{"formula": "rhombohedral Na3MnSn3Se8", "sg": "#166", "xc": "r²SCAN+rVV10", "magnitude of e²qQ/h at the Mn site [MHz]": 3.85, "highest nuclear quadrupole resonance frequency of manganese [MHz]": 1.12, "V_zz(Sn) [×10²¹ V/m²]": 6.32, "asymmetry parameter of the electric field gradient at Sn": 0.04}
{"formula": "monoclinic NaInGaI3", "sg": "#11", "xc": "r²SCAN+rVV10", "magnitude of e²qQ/h at the In site [MHz]": 81.2, "highest nuclear quadrupole resonance frequency of indium [MHz]": 12.8, "V_zz(Ga) [×10²¹ V/m²]": 2.84, "asymmetry parameter of the electric field gradient at Ga": 0.47, "magnitude of e²qQ/h at the Ga site [MHz]": 11.8, "highest nuclear quadrupole resonance frequency of gallium [MHz]": 6.09}
{"formula": "tetragonal Cu2TaSe4", "sg": "#111", "xc": "r²SCAN+rVV10", "magnitude of e²qQ/h at the Ta site [MHz]": 1108, "highest nuclear quadrupole resonance frequency of tantalum [MHz]": 237, "V_zz(Se) [×10²¹ V/m²]": -12.3, "asymmetry parameter of the electric field gradient at Se": 0.17}
{"formula": "hexagonal LaPdGe", "sg": "#187", "xc": "r2SCAN", "magnitude of e²qQ/h at the Pd site [MHz]": 316, "highest nuclear quadrupole resonance frequency of palladium [MHz]": 94.8, "V_zz(Ge) [×10²¹ V/m²]": 8.95, "asymmetry parameter of the electric field gradient at Ge": 0.00, "magnitude of e²qQ/h at the Ge site [MHz]": 42.4, "highest nuclear quadrupole resonance frequency of germanium [MHz]": 7.07}
{"formula": "hexagonal TaCuAu", "sg": "#187", "xc": "r2SCAN", "magnitude of e²qQ/h at the Cu site [MHz]": 21.7, "highest nuclear quadrupole resonance frequency of copper [MHz]": 10.8}
{"formula": "BaMnPtO6", "sg": "P312", "xc": "r2SCAN", "magnitude of e²qQ/h at the Mn site [MHz]": 4.48, "highest nuclear quadrupole resonance frequency of manganese [MHz]": 1.34, "V_zz(O) [×10²¹ V/m²]": 8.25, "asymmetry parameter of the electric field gradient at O": 0.73, "magnitude of e²qQ/h at the O site [MHz]": 5.10, "highest nuclear quadrupole resonance frequency of oxygen [MHz]": 1.41}
{"formula": "Ta2MoTe6", "sg": "Cm", "xc": "r²SCAN+rVV10", "magnitude of e²qQ/h at the Mo site [MHz]": 4.12, "highest nuclear quadrupole resonance frequency of molybdenum [MHz]": 1.24}
{"formula": "HfCuAl", "sg": "Imma", "xc": "r2SCAN", "magnitude of e²qQ/h at the Cu site [MHz]": 13.5, "highest nuclear quadrupole resonance frequency of copper [MHz]": 7.46, "V_zz(Al) [×10²¹ V/m²]": 1.13, "asymmetry parameter of the electric field gradient at Al": 0.01, "magnitude of e²qQ/h at the Al site [MHz]": 3.99, "highest nuclear quadrupole resonance frequency of aluminum [MHz]": 1.20}
{"formula": "monoclinic BaCaSiO4", "sg": "#11", "xc": "r2SCAN", "magnitude of e²qQ/h at the Ca site [MHz]": 1.91, "highest nuclear quadrupole resonance frequency of calcium [MHz]": 0.373, "V_zz(Si) [×10²¹ V/m²]": 0.92, "asymmetry parameter of the electric field gradient at Si": 0.74}
{"formula": "tetragonal Ca2YGaO", "sg": "#123", "xc": "r2SCAN", "magnitude of e²qQ/h at the O site [MHz]": 0.916, "highest nuclear quadrupole resonance frequency of oxygen [MHz]": 0.275}
{"formula": "cubic Ra2YbSnO6", "sg": "#225", "xc": "r2SCAN", "magnitude of e²qQ/h at the O site [MHz]": 4.72, "highest nuclear quadrupole resonance frequency of oxygen [MHz]": 1.41}
{"formula": "monoclinic AlNSCl3", "sg": "#14", "xc": "r²SCAN+rVV10", "magnitude of e²qQ/h at the N site [MHz]": 2.69, "highest nuclear quadrupole resonance frequency of nitrogen [MHz]": 2.09, "V_zz(S) [×10²¹ V/m²]": 21.0, "asymmetry parameter of the electric field gradient at S": 0.79, "magnitude of e²qQ/h at the S site [MHz]": 35.2, "highest nuclear quadrupole resonance frequency of sulfur [MHz]": 19.3}
{"formula": "rhombohedral Ca2Mg4Zn", "sg": "#166", "xc": "r2SCAN", "magnitude of e²qQ/h at the Zn site [MHz]": 0.826, "highest nuclear quadrupole resonance frequency of zinc [MHz]": 0.248}
{"formula": "monoclinic Y2VMoSi2C", "sg": "#8", "xc": "r2SCAN", "magnitude of e²qQ/h at the Mo site [MHz]": 5.40, "highest nuclear quadrupole resonance frequency of molybdenum [MHz]": 1.56, "V_zz(C) [×10²¹ V/m²]": -2.83, "asymmetry parameter of the electric field gradient at C": 0.50}
{"formula": "orthorhombic CuCr2WO8", "sg": "#65", "xc": "r²SCAN+U", "magnitude of e²qQ/h at the Cr site [MHz]": 18.3, "highest nuclear quadrupole resonance frequency of chromium [MHz]": 9.86, "V_zz(W) [×10²¹ V/m²]": 10.7, "asymmetry parameter of the electric field gradient at W": 0.31}
{"formula": "orthorhombic NbMnCoIr", "sg": "#47", "xc": "r2SCAN", "magnitude of e²qQ/h at the Mn site [MHz]": 14.8, "highest nuclear quadrupole resonance frequency of manganese [MHz]": 4.41, "V_zz(Co) [×10²¹ V/m²]": 1.60, "magnitude of e²qQ/h at the Co site [MHz]": 16.2, "highest nuclear quadrupole resonance frequency of cobalt [MHz]": 3.47}
{"formula": "monoclinic NiSc2NpO8", "sg": "#12", "xc": "r²SCAN+U", "magnitude of e²qQ/h at the Sc site [MHz]": 15.1, "highest nuclear quadrupole resonance frequency of scandium [MHz]": 2.93}
{"formula": "cubic Cu3Ni4ZrO12", "sg": "#204", "xc": "r²SCAN+U", "magnitude of e²qQ/h at the Ni site [MHz]": 4.27, "highest nuclear quadrupole resonance frequency of nickel [MHz]": 2.13, "V_zz(Zr) [×10²¹ V/m²]": 0.00, "V_zz(O) [×10²¹ V/m²]": -9.80, "asymmetry parameter of the electric field gradient at O": 0.15, "magnitude of e²qQ/h at the O site [MHz]": 6.07}
{"formula": "Tl2CaMnCl6", "sg": "R-3", "xc": "r²SCAN+U+rVV10", "magnitude of e²qQ/h at the Cl site [MHz]": 10.5, "highest nuclear quadrupole resonance frequency of chlorine [MHz]": 5.24}
{"formula": "monoclinic C5H13ClN2O2S", "sg": "#11", "xc": "r²SCAN+rVV10", "magnitude of e²qQ/h at the S site [MHz]": 5.77, "highest nuclear quadrupole resonance frequency of sulfur [MHz]": 3.01, "V_zz(Cl) [×10²¹ V/m²]": 3.59, "asymmetry parameter of the electric field gradient at Cl": 0.05, "magnitude of e²qQ/h at the Cl site [MHz]": 7.09, "highest nuclear quadrupole resonance frequency of chlorine [MHz]": 3.54}
{"formula": "monoclinic CsAuAsS3", "sg": "#12", "xc": "r²SCAN+rVV10", "magnitude of e²qQ/h at the As site [MHz]": 39.4, "highest nuclear quadrupole resonance frequency of arsenic [MHz]": 19.8}
{"formula": "Ba2MgAg6Ga", "sg": "R-3m", "xc": "r2SCAN", "magnitude of e²qQ/h at the Ga site [MHz]": 21.4, "highest nuclear quadrupole resonance frequency of gallium [MHz]": 10.7}
{"formula": "C12H14I2N2O8", "sg": "P-1", "xc": "r²SCAN+rVV10", "magnitude of e²qQ/h at the I site [MHz]": 14.1, "highest nuclear quadrupole resonance frequency of iodine [MHz]": 3.81}
{"formula": "SrCaPdSi3", "sg": "Fmmm", "xc": "r2SCAN", "magnitude of e²qQ/h at the Ca site [MHz]": 1.02, "highest nuclear quadrupole resonance frequency of calcium [MHz]": 0.214, "V_zz(Pd) [×10²¹ V/m²]": 13.9, "asymmetry parameter of the electric field gradient at Pd": 0.10, "magnitude of e²qQ/h at the Pd site [MHz]": 222, "highest nuclear quadrupole resonance frequency of palladium [MHz]": 66.3}
{"formula": "K2MnPo2", "sg": "Ibam", "xc": "r²SCAN+rVV10", "magnitude of e²qQ/h at the Mn site [MHz]": 4.77, "highest nuclear quadrupole resonance frequency of manganese [MHz]": 1.30, "V_zz(Po) [×10²¹ V/m²]": -24.0, "asymmetry parameter of the electric field gradient at Po": 0.47}
{"formula": "Co2Nb2O7", "sg": "C2/m", "xc": "r²SCAN+U", "magnitude of e²qQ/h at the Nb site [MHz]": 29.1, "highest nuclear quadrupole resonance frequency of niobium [MHz]": 4.75}
{"formula": "monoclinic BaPt2BiSb", "sg": "#11", "xc": "r²SCAN+rVV10", "magnitude of e²qQ/h at the Bi site [MHz]": 370, "highest nuclear quadrupole resonance frequency of bismuth [MHz]": 61.2, "V_zz(Sb) [×10²¹ V/m²]": 3.06, "asymmetry parameter of the electric field gradient at Sb": 0.86, "magnitude of e²qQ/h at the Sb site [MHz]": 40.2, "highest nuclear quadrupole resonance frequency of antimony [MHz]": 10.9}
{"formula": "trigonal InGaSiF6", "sg": "#156", "xc": "r2SCAN", "magnitude of e²qQ/h at the Ga site [MHz]": 4.08, "highest nuclear quadrupole resonance frequency of gallium [MHz]": 2.04, "V_zz(Si) [×10²¹ V/m²]": 0.25, "asymmetry parameter of the electric field gradient at Si": 0.00}
{"formula": "scheelite HoVO4", "xc": "r2SCAN", "magnitude of e²qQ/h at the O site [MHz]": 1.93, "highest nuclear quadrupole resonance frequency of oxygen [MHz]": 0.549}
{"formula": "monoclinic C12H6KN4O2S", "sg": "#11", "xc": "r²SCAN+rVV10", "magnitude of e²qQ/h at the O site [MHz]": 7.58, "highest nuclear quadrupole resonance frequency of oxygen [MHz]": 2.27, "V_zz(S) [×10²¹ V/m²]": 3.54, "asymmetry parameter of the electric field gradient at S": 0.75, "magnitude of e²qQ/h at the S site [MHz]": 5.94, "highest nuclear quadrupole resonance frequency of sulfur [MHz]": 3.24}
{"formula": "Yb4As2O", "sg": "I4/mmm", "xc": "r2SCAN", "magnitude of e²qQ/h at the O site [MHz]": 2.38, "highest nuclear quadrupole resonance frequency of oxygen [MHz]": 0.714}
{"formula": "LiSr3RuO6", "sg": "R-3c", "xc": "r2SCAN", "magnitude of e²qQ/h at the Sr site [MHz]": 35.1, "highest nuclear quadrupole resonance frequency of strontium [MHz]": 5.45, "V_zz(Ru) [×10²¹ V/m²]": -0.95, "asymmetry parameter of the electric field gradient at Ru": 0.00, "magnitude of e²qQ/h at the Ru site [MHz]": 10.5, "highest nuclear quadrupole resonance frequency of ruthenium [MHz]": 3.16}